First-principles data

Q: What does r2SCAN meta-GGA give for the (101) surface plane of L10 FeNi?
A: The workfunction is 4.90 eV.

Q: What does r2SCAN meta-GGA give for Sc2Ru5GaSi2 (P4/mbm)?
A: The shear modulus is 85.1 GPa, the Young's modulus is 223 GPa, the negative ratio of transverse to axial strain is 0.31, the volumetric mass density is 8.10 g/cm³ and the inverse volume compressibility is 199 GPa.

Q: What does HSEsol give for Ti₂Pt₂NiCuAl₂ (P-4m2) (remark: without LO-TO splitting)?
A: The highest Γ-point phonon frequency is 355 cm⁻¹.

Task: estimate the HSE06 hybrid DFT result for PbSnTe₂ (R-3m).
Answer: computed energy gap 0.66 eV